Computed values

## tetragonal NiAgCu2 (space group P4/mmm)
PBEsol results
cell volume (4 atoms): 49.57 Å³

## Hf2Ir2Co2ZnIn (space group P-4m2)
PET-OMat-S (machine-learned potential) results
cell volume (Z = 1): 124.8 Å³
volume per atom: 15.60 Å³

## hexagonal La3PdAl3Si2 (space group P-62m)
HSE03 results
cell volume: 199.1 Å³
number of formula units Z: 1

## tetragonal In2SbAs (space group P-4m2)
PET-MAD-S 1.6 (machine-learned potential) results
cell volume: 126.2 Å³
number of formula units Z: 1

## tetragonal Nb2Mo5W (space group I4/mmm)
PBEsol results
cell volume: 253.6 Å³
number of formula units Z: 2

## CaAl2O4-II
r2SCAN+rVV10 results
cell volume (56 atoms): 691.0 Å³
volume per atom: 12.34 Å³

## Nb2AlC MAX phase (space group P63/mmc)
revTPSS results
cell volume (8 atoms): 115.4 Å³
volume per atom: 14.42 Å³

## Au2Al3Zn (space group Pn-3m)
HSE06 results
cell volume: 219.8 Å³
number of formula units Z: 2

## trigonal AlB2N3 (space group P3m1)
optPBE-vdW results
cell volume: 45.31 Å³
number of formula units Z: 1
volume per atom: 7.551 Å³

## hexagonal LaPtAs (space group P63/mmc)
r2SCAN results
cell volume (Z = 2): 135.4 Å³

## tetragonal Co3CuAl4 (space group P4/mmm)
r2SCAN+rVV10 results
cell volume (8 atoms): 92.62 Å³

## rhombohedral ordered Hg0.5Cd0.5Te (space group R3m)
r2SCAN+rVV10 results
cell volume (hexagonal axes): 416.0 Å³
number of atoms in the cell: 12
volume per atom: 34.67 Å³

## Au6Si2O7 (space group C2/m)
MACE-MPA-0 (machine-learned potential) results
cell volume (90 atoms): 1370 Å³

## orthorhombic V2SnGe (space group Pmmm)
PBEsol results
cell volume: 62.88 Å³
number of formula units Z: 1

## tetragonal KGaTe2 (space group I-42d)
LDA results
cell volume: 538.1 Å³
number of atoms in the cell: 16
volume per atom: 33.63 Å³

## monoclinic GeBiSbS4 (space group Cm)
rev-vdW-DF2 results
cell volume (28 atoms): 670.3 Å³

## tetragonal AgZn2GaS4 (space group I-42m)
HSE06 results
cell volume (16 atoms): 333.2 Å³

## tetragonal Nb2OsNiSn2 (space group I-42d)
PET-OMat-S (machine-learned potential) results
cell volume (24 atoms): 466.2 Å³

## orthorhombic BaMg2PtAg (space group Fmm2)
SCAN+rVV10 results
cell volume: 475.0 Å³
number of atoms in the cell: 20

## tetragonal AgNbO3 (space group P4/mbm)
MACE-MPA-0 (machine-learned potential) results
cell volume (10 atoms): 127.3 Å³

## monoclinic Cs2HgSe2 (space group C2/m)
r2SCAN results
cell volume (10 atoms): 442.6 Å³

## Bi2S3 (space group R-3c)
r2SCANh results
cell volume (hexagonal axes): 830.7 Å³
number of formula units Z: 6

## CdSnIBr3 (space group Cm)
rev-vdW-DF2 results
cell volume (12 atoms): 399.1 Å³

## rhombohedral InGaAsSb (space group R3m)
vdW-DF-C09 results
cell volume (hexagonal axes): 352.1 Å³
number of formula units Z: 3

## raspite-type PbWO4
r2SCAN results
cell volume (Z = 4): 363.8 Å³

## cubic AgPd2Se4 (space group Fd-3m)
r2SCAN results
cell volume (56 atoms): 1244 Å³
volume per atom: 22.21 Å³

## MnW5Si2 (space group P-4m2)
PBEsol results
cell volume (8 atoms): 112.8 Å³

## Ti5Si (space group R32)
optB88-vdW results
cell volume (hexagonal axes, 18 atoms): 292.6 Å³

## trigonal InGaAlN3 (space group P3m1)
PW91 results
cell volume (6 atoms): 77.29 Å³

## rhombohedral AgAuCd2Bi2 (space group R3m)
SevenNet-l3i5 (machine-learned potential) results
cell volume (hexagonal axes): 471.4 Å³
number of formula units Z: 3

## monoclinic Tl2CO3 (space group C2/m)
SevenNet-0 (machine-learned potential) results
remark: doubtful: it relaxed to a cell whose proportions differ from the given one's by over 8%
cell volume: 448.3 Å³
number of formula units Z: 4
volume per atom: 18.68 Å³

## monoclinic K2Na2CuPdS4 (space group Cm)
r2SCAN results
cell volume (20 atoms): 443.9 Å³
volume per atom: 22.20 Å³